Simulation summary

At the r²SCAN+rVV10 level, CuInCl4 [I-4] shows an electron effective mass in the ab plane of 0.48 m0 and a me* along c of 0.52 m0.

According to r²SCAN+rVV10, NaTl2PS4 [I-42m, #121] has an electron effective mass in the ab plane of 1.4 m0 and a me* along c of 0.32 m0.